DFT results

BaFSi (No. 166) by r2SCAN => dNN(Si–Si) 2.54 Å, closest Ba–F contact distance 2.62 Å
ErRh4B4 (P42/nmc) by r2SCAN => dNN(B–B) 1.80 Å, closest Rh–B contact distance 2.19 Å, closest Er–Rh contact distance 2.93 Å
Pd5VZn (No. 123) by r2SCAN => closest Pd–Zn contact distance 2.53 Å, dNN(Pd–Pd) 2.71 Å, closest V–Pd contact distance 2.71 Å
CsCeTe2 (P63/mmc) by r²SCAN+rVV10 => closest Ce–Te contact distance 3.22 Å, closest Cs–Te contact distance 3.81 Å
TcTi3Zn2 (No. 123) by r2SCAN => closest Ti–Tc contact distance 2.66 Å, closest Ti–Zn contact distance 2.73 Å
LiAlMo2O8 (lithium aluminum molybdate) (No. 2) by r2SCAN => closest Mo–O contact distance 1.71 Å, closest Al–O contact distance 1.86 Å, closest Li–O contact distance 1.95 Å
GePd5 (No. 12) by r2SCAN => closest Pd–Ge contact distance 2.45 Å
AuIn2Se4 (No. 82) by r²SCAN+rVV10 => closest Au–Se contact distance 2.57 Å, closest In–Se contact distance 2.61 Å
CHf6O (No. 163) by r2SCAN => closest Hf–C contact distance 2.23 Å, closest Hf–O contact distance 2.27 Å
Ba2GaPt6Sb (No. 12) by r2SCAN => closest Pt–Ga contact distance 2.54 Å, closest Pt–Sb contact distance 2.63 Å, closest Ba–Pt contact distance 3.24 Å
B6Ce5Fe2 (No. 166) by r2SCAN => dNN(B–B) 1.77 Å, closest Fe–B contact distance 2.14 Å, closest Ce–B contact distance 2.72 Å, closest Ce–Fe contact distance 2.94 Å
PtY2Zn (No. 225) by r2SCAN => closest Y–Pt contact distance 3.04 Å, closest Y–Zn contact distance 3.04 Å
AlHf2Ni6 (No. 164) by r2SCAN => closest Ni–Al contact distance 2.33 Å, closest Hf–Ni contact distance 2.67 Å
C9H13Cl2CoNS2 (No. 2) by r²SCAN+rVV10 => closest H–C contact distance 1.08 Å, closest N–C contact distance 1.34 Å, closest C–S contact distance 1.80 Å, closest N–Co contact distance 2.11 Å, closest Co–Cl contact distance 2.36 Å
CaF8Li2U (No. 82) by r²SCAN+U => closest Li–F contact distance 1.89 Å, closest U–F contact distance 2.26 Å, closest Ca–F contact distance 2.33 Å
FeGe2RuSr (No. 119) by r2SCAN => closest Fe–Ge contact distance 2.45 Å, closest Ru–Ge contact distance 2.45 Å, closest Sr–Ge contact distance 3.22 Å